Computed values

formula, symmetry, system, functional, result
Pd2Si, "P-62m, hexagonal", "wavelength: 633, thickness: 10", DFT-r2SCAN, lowest plasma energy ħω_p over all polarisations 4.22 eV; 633 nm reflectivity 51 %; −Re(ε)/Im(ε) at a wavelength of 633 nm 0.00; L* colour parameter 77; a* value 0.00; b* -5
Sr3PbN, Pm-3m, -, DFT-r2SCAN, lowest plasma energy ħω_p over all polarisations 2.52 eV; solar-weighted absorptance of a planar surface 67 %; −Re(ε)/Im(ε) at a wavelength of 633 nm 0.00; 633 nm reflectivity 12 %
SrYS2, "R-3m, rhombohedral", "wavelength: 633, thickness: 10", DFT-PBEsol, "lowest plasma energy ħω_p over all polarisations 4.09 eV; plasma frequency anisotropy ωp,mid/ωp,max along the principal axes 1; width of the transparency window above the lowest plasmon 1.33 eV; 633 nm reflectivity 33 %; −Re(ε)/Im(ε) at a wavelength of 633 nm 0.45; L* colour parameter 35"
IrI4F2, "I4/mmm, tetragonal", -, DFT-r2SCAN, lowest plasma energy ħω_p over all polarisations 1.55 eV; solar-weighted absorptance of a planar surface 60 %; −Re(ε)/Im(ε) at a wavelength of 633 nm 0.52; 633 nm reflectivity 42 %; light transmittance τv of a layer of thickness 10 nm under daylight illumination 68 %
Tl2Se2Br, "I4/mmm, tetragonal", -, r2SCAN+rVV10, lowest plasma energy ħω_p over all polarisations 0.06 eV; solar-weighted absorptance of a planar surface 40 %; −Re(ε)/Im(ε) at a wavelength of 633 nm 1.82; 633 nm reflectivity 69 %; absolute reflectance anisotropy between polarizations at 633 nm 64 points
CaNi2Si, "P6_3/mmc, hexagonal", -, DFT-r2SCAN, lowest plasma energy ħω_p over all polarisations 2.67 eV; solar-weighted absorptance of a planar surface 40 %; −Re(ε)/Im(ε) at a wavelength of 633 nm 0.26; 633 nm reflectivity 51 %; light transmittance τv of a layer of thickness 10 nm under daylight illumination 40 %; absolute reflectance anisotropy between polarizations at 633 nm 7 points
K3Au4Zn5, P-3m1, "wavelength: 633, thickness: 10", r2SCAN+rVV10, "lowest plasma energy ħω_p over all polarisations 1.84 eV; plasma frequency anisotropy ωp,mid/ωp,max along the principal axes 1; 633 nm reflectivity 64 %; −Re(ε)/Im(ε) at a wavelength of 633 nm 2.24; L* colour parameter 85; a* value -3"
Hf2TiN2Cl2, "R3m, rhombohedral", -, r2SCAN+rVV10, lowest plasma energy ħω_p over all polarisations 0.24 eV; solar-weighted absorptance of a planar surface 36 %; −Re(ε)/Im(ε) at a wavelength of 633 nm 0.88; 633 nm reflectivity 67 %; absolute reflectance anisotropy between polarizations at 633 nm 29 points
HfB12, "Fm-3m, cubic", "wavelength: 633, thickness: 10", DFT-r2SCAN, lowest plasma energy ħω_p over all polarisations 6.75 eV; width of the transparency window above the lowest plasmon 0.00 eV; 633 nm reflectivity 45 %; −Re(ε)/Im(ε) at a wavelength of 633 nm 0.70; L* colour parameter 55; a* value 19